According to r2SCAN, Pd$_2$Nb (#71) (at a pressure of 6 GPa) has a density of states within about 0.2 eV of the Fermi level of 0.573 states/eV per atom and a mean Fermi velocity of 5.904 10⁵ m/s. At the r2SCAN level, NiCoMnGe (#216) shows a log moment slope with log volume of 0.33 and a hydrostatic bulk modulus of 176 GPa. At the r2SCAN+rVV10 level, LuBr$_3$ (#12) shows a hole mass (at 3° from the normal to the ab plane) of 0.71 m_e, a hole mass (at 3° from a) of 3.0 m_e and a hole mass (along b) of 6.1 m_e. According to mBJ, C$_7$H$_7$ClO$_4$ (#2) (at a pressure of 2 GPa) has a hole mass (harmonic mean over directions) of 3.106 m_e. According to r2SCAN+rVV10, CsCaInCl6 (P312) has a hole mass (in the ab plane) of 19 m_e and a hole mass (along c) of 30 m_e. At the r2SCAN level, GaHf$_4$C$_2$Se (#187) shows an energy of formation of -1.1 eV/atom. At the HSE06 level, an As$_{Se}$ center in LaSrAsSe (#160) shows a transition level above valence band (0/-1) of 0.03 eV and a transition level below conduction band (0/-1) of 1.33 eV. According to r2SCAN + spin-orbit coupling, n-type conduction in PtK$_2$Cl$_4$ (#123) has a Seebeck coefficient at 300 K (doping 1e+18 per cm³) of -538 μV/K, a Seebeck coefficient at 300 K (doping 1e+19 per cm³) of -342 μV/K, a Seebeck coefficient at 300 K (doping 1e+20 per cm³) of -161 μV/K and a Seebeck coefficient at 300 K (doping 1e+21 per cm³) of -48 μV/K. According to WC, PtV (#221) has a density of states within about 0.2 eV of the Fermi level of 1.786 states/eV per atom, a mean Fermi velocity of 3.008 10⁵ m/s, a spin polarisation near the Fermi level of 43.94 % and a largest spin moment on one atom of 1.507 μB. At the r2SCAN level, NbS (#62) shows an absorption of a small sphere in water (400 to 700 nm) of 13 μm²/μm³ and an absorption of a small sphere in water (700 to 1350 nm) of 5.7 μm²/μm³. At the r2SCAN level, In$_2$Zn$_3$Ba$_2$ (#12) shows an energy of formation of -0.3 eV/atom. According to PBEsol, MgCoPt2 (P4/mmm) has a net moment of 0.0 μB/atom.